DFT results

Li<sub>4</sub>O<sub>5</sub>W (space group P-1), W<sub>i</sub>
functional: HSE06
(+5/+6) transition level above the valence band: 2.43 eV
(+5/+6) transition level below the conduction band: 2.63 eV
(+4/+5) transition level above the valence band: 2.63 eV
(+4/+5) transition level below the conduction band: 2.43 eV
(+3/+4) transition level above the valence band: 3.07 eV
(+3/+4) transition level below the conduction band: 1.98 eV

Ge<sub>10</sub>Ni<sub>4</sub>Yb<sub>5</sub> (space group P4/mbm)
functional: r²SCAN
Bader volume averaged over Yb sites: 15.4 Å3
Bader volume averaged over Ni sites: 14.3 Å3
Bader volume averaged over Ge sites: 20.2 Å3

Ba<sub>2</sub>GaS<sub>5</sub>Sb (space group Pnma)
functional: r²SCAN+rVV10
abs(C<sub>Q</sub>) for Ga: 20.4 MHz
highest ν<sub>NQR</sub>(Ga): 11.6 MHz
principal component of the electric field gradient at the antimony site: -24.4 ×10²¹ V/m²
Sb-site field-gradient asymmetry parameter: 0.49
abs(C<sub>Q</sub>) for Sb: 320 MHz
highest ν<sub>NQR</sub>(Sb): 92.2 MHz

Al<sub>3</sub>Ca<sub>3</sub>Ge<sub>2</sub>Pd (space group P-62m)
functional: r²SCAN
maximum ρλ over the transport axes: 29.7 ×10⁻¹⁶ Ω m²

Zr5Ru3 (space group P4/mmm), -0.75% uniaxial strain along [110]
functional: r²SCAN
lowest zone-center optical phonon frequency (negative if imaginary): 61.05 cm^-1

Se<sub>4</sub>Sn<sub>4</sub>Te (space group I4/m)
functional: r²SCAN+rVV10
DOS at E<sub>F</sub>: 0.41 per eV per atom

SrBi2O6 (space group P-31m), Sr on Bi's site
functional: r²SCAN with HSE06 band edges
remark: further charges may be stable
(+2/+3) triple donor level above the valence band: 1.51 eV
(+2/+3) triple donor level below the conduction band: 1.26 eV
(+1/+2) double donor level above the valence band: 1.84 eV
(-2/+1) transition level above the valence band: 2.36 eV

Cu<sub>2</sub>In<sub>2</sub>STe<sub>3</sub> (space group C2), mobile holes (h⁺)
functional: HSE06 + SOC
thermopower S with 1e+18 carriers/cm³ at 300 K: 397 uV/K
thermopower S with 1e+19 carriers/cm³ at 300 K: 220 uV/K
thermopower S with 1e+20 carriers/cm³ at 300 K: 106 uV/K
thermopower S with 1e+21 carriers/cm³ at 300 K: 39 uV/K

quartz-type germanium(IV) oxide, (01-11) face, O termination above GeO
functional: r²SCAN
filled surface-state level above E<sub>v</sub>: 2.22 eV
half the trace of the surface stress tensor (tensile positive): 1.2 N/m

KHS (potassium sulfhydrate) (space group P2<sub>1</sub>/m), under biaxial strain of +1.2% in the (001) plane
functional: r²SCAN
lowest zone-center optical phonon frequency (negative if imaginary): 54.83 cm^-1
mean clamped-ion dielectric constant: 2.682
n<sub>avg</sub> (long-wavelength limit, mean over directions): 1.638

C10H12CuN4O6 (space group P-1)
functional: r²SCAN+rVV10
number of electrons in occupied 2p states per N atom: 3.7
centroid of the occupied N 2p PDOS (E<sub>VBM</sub> = 0): -5.58 eV
number of electrons in occupied 1s states per H atom: 0.5
centroid of the occupied H 1s PDOS (E<sub>VBM</sub> = 0): -6.83 eV

Ir<sub>3</sub>NiRu<sub>2</sub> (space group P2<sub>1</sub>/m)
functional: r²SCAN
first-neighbor distance r(Ru–Ir): 2.61 Å
first-neighbor distance r(Ni–Ir): 2.65 Å

Co<sub>5</sub>Cu (space group Cmmm), under biaxial strain of +0.75% in the (100) plane
functional: LDA
net magnetization: 1.3 μB/atom

F<sub>2</sub>O<sub>2</sub>Sr<sub>2</sub> (space group C2/m), temp. 300 K
functional: r²SCAN
a-axis phonon thermal conductivity κ<sub>ph</sub>: 5.4 W/m·K
lattice thermal conductivity along the b axis: 4.8 W/m·K
lattice thermal conductivity along the c axis: 5.6 W/m·K

Ba<sub>4</sub>LaO<sub>12</sub>Ru<sub>3</sub> (space group C2/m)
functional: r²SCAN
linear pressure coefficient of E<sub>g</sub>: -1.1 meV/GPa
computed derivative of the band gap with respect to ln V: 0.12 eV
computed V(∂E<sub>g</sub>^dir/∂V): 0.25 eV
slope of ln(magnetic moment) vs. ln(volume): 0.63
K: 109 GPa

Ni<sub>2</sub>Sn<sub>3</sub>Sr<sub>3</sub> (space group C2/m)
functional: r²SCAN
optical dielectric constant (real part, 633 nm): -5.1
ε″(633 nm): 11